formula & space group & method & remark & result \\
\hline
AsTeI & P3m1, trigonal & r2SCAN+rVV10 & - & unit cell volume (3 atoms) 96.03 Å³; volume per atom 32.01 Å³ \\
Au$_{2}$Hf & I4/mmm, tetragonal & SevenNet-0 (machine-learned potential) & - & unit cell volume 112.5 Å³; number of formula units Z 2; volume per atom 18.75 Å³ \\
gamma-CuTi-type AgZr & - & MACE-MPA-0 (machine-learned potential) & doubtful: it relaxed to a cell whose proportions differ from the given one's by over 8% & unit cell volume 80.39 Å³; number of formula units Z 2; volume per atom 20.10 Å³ \\
Ag2InGaTe4 & I-42m & PET-OMat-S (machine-learned potential) & - & unit cell volume (16 atoms) 533.9 Å³ \\
Ag$_{3}$Pt & Pm-3m, cubic & PBEsol & - & unit cell volume 64.41 Å³; number of formula units Z 1; volume per atom 16.10 Å³ \\
Ge$_{2}$SSe & R3m, rhombohedral & LDA & - & unit cell volume (hexagonal axes) 257.5 Å³; number of formula units Z 3 \\
W$_{2}$TiO$_{8}$ & C2/m, monoclinic & r2SCAN+rVV10 & - & unit cell volume (Z = 2) 293.0 Å³ \\
tetragonal NiTiTeO6 & P4_2nm & r2SCAN+U & - & unit cell volume 193.5 Å³; number of formula units Z 2 \\